Simulation summary

r2SCAN+rVV10 predicts that Rb3La3HfTe8 (space group R-3m) has a mean Bader charge (Rb) of 0.79 e, a mean Bader charge (La) of 1.75 e, a mean Bader charge (Hf) of 1.92 e and a mean Bader charge (Te) of -1.19 e.

r2SCAN meta-GGA gives LaIr6Si4 (lanthanum iridium silicide) (space group P-6m2) a mean Bader charge (La) of 1.61 e, a mean Bader charge (Ir) of -0.99 e and a mean Bader charge (Si) of 1.08 e.

r2SCAN+rVV10 predicts that C12H10CuIN4 (space group P-1) has a mean Bader charge (Cu) of 0.59 e, a mean Bader charge (C) of 0.36 e, a mean Bader charge (N) of -1.34 e, a mean Bader charge (H) of 0.11 e and a mean Bader charge (I) of -0.66 e.

r2SCAN meta-GGA predicts that Y3Ag2Al3 intermetallic (space group Cmcm) has a mean Bader charge (Y) of 1.59 e, a mean Bader charge (Ag) of -1.93 e and a mean Bader charge (Al) of -0.30 e.